Computed values

## Ga2SbP (space group P-4m2)
r2SCAN+rVV10 results
CBM effective mass: 0.12 m0

## CH7In3O (space group P-1)
r2SCAN+D3(BJ) results
CBM effective mass: 0.71 m0

## Rb3TlV2Cl9 (space group C2/m)
r2SCAN+U+rVV10 results
CBM effective mass: 42.00 m0

## Rb2SeO4 (space group Pnma)
r2SCAN meta-GGA results
CBM effective mass: 0.55 m0

## CsBa2Cr2H11 (space group I4/mmm)
r2SCAN meta-GGA results
CBM effective mass: 2.20 m0

## RbKIn2O2 (space group Cm)
r2SCAN meta-GGA results
CBM effective mass: 0.47 m0

## Ag2Hg2P2Se5S3 (space group P1)
DFT (PBEsol) results
CBM effective mass: 0.16 m0

## Pb4Hg2SeTe5 (space group Cm)
DFT (PBEsol) results
remark: doubtful: the gap is so narrow that the bands may be inverted
CBM effective mass: 0.17 m0

## PtTeClF (space group P-1)
GAM results
remark: doubtful
CBM effective mass: 0.58 m0

## Ac(OH)3 (space group P63/m)
r2SCAN meta-GGA results
CBM effective mass: 0.52 m0

## Fr2CdH4 (space group I4/mmm)
r2SCAN+SOC results
CBM effective mass: 0.32 m0

## elemental sulfur (S) (space group P3221), +1.5% biaxial strain in the (11-20) plane
rev-vdW-DF2 results
remark: doubtful: it relaxed to a cell whose proportions differ from the given one's by over 8%
CBM effective mass: 0.56 m0

## C7H8N4Te (space group P21), -3% biaxial strain in the (010) plane, other dimensions held
r2SCAN+D3(BJ) results
remark: doubtful
CBM effective mass: 3.84 m0

## C4H6EuN3O7 (space group P3221)
r2SCAN+rVV10 results
CBM effective mass: 37.00 m0

## KAtO3 (space group R3m)
r2SCAN meta-GGA results
CBM effective mass: 0.36 m0

## NpTaO4 (space group P2/c)
r2SCAN meta-GGA results
CBM effective mass: 2.70 m0

## C8H12O4 (space group P-1), at 2 GPa
r2SCAN+D3(BJ)-ATM results
CBM effective mass: 4.03 m0

## Tl3NdAc2Te6 (space group C2/m)
r2SCAN+rVV10 results
CBM effective mass: 0.59 m0

## Mg2GaSbN4 (space group Pmc21)
r2SCAN meta-GGA results
CBM effective mass: 0.18 m0

## hexagonal elpasolite Cs2NaAlF6 (space group R-3m)
r2SCAN meta-GGA results
CBM effective mass: 0.48 m0

## Ca2YRuO6 (space group Pc)
r2SCAN meta-GGA results
CBM effective mass: 8.50 m0

## Cu2IrO5 (space group C2/c)
HSE06 hybrid DFT results
CBM effective mass: 1.60 m0

## K2Y4Sn2S11 (space group P4/ncc)
r2SCAN+rVV10 results
CBM effective mass: 0.50 m0

## RbCdRuCl6 (space group C2)
r2SCAN+rVV10 results
CBM effective mass: 18.00 m0